First-principles data

Ni2In-type MnNiGe / DFT (r2SCAN) / gain of a non-collinear order over the lowest collinear one 0.0 meV per magnetic atom / gain of a non-collinear order with the crystal held 0.0 meV per magnetic atom / gain of a non-coplanar order over the lowest flat or collinear one 0.0 meV per magnetic atom / gain of the lowest order found, collinear or not, over the try's own 0.0 meV per magnetic atom / net moment per magnetic atom with spins free to turn 0.00 μB / magnetisation with spins free to turn 0.00 T